Calculated properties

Formula & Space group & Functional & Result \\
\hline
Ta-Mo-Rh-Co compound TaMoRhCo & Fmmm & HSE & unit cell volume (Z = 8) 449.2 Å³ \\
AgSn4Te4I & P3m1 & r²SCAN+rVV10 & unit cell volume 325.9 Å³; number of atoms in the cell 10 \\
Mg4ZnSn3 & P4/mmm & GGA-PBEsol & unit cell volume (8 atoms) 174.4 Å³ \\
La-Ag-Au compound La$_2$AgAu$_3$ & Imm2 & r²SCAN & unit cell volume (Z = 2) 304.7 Å³ \\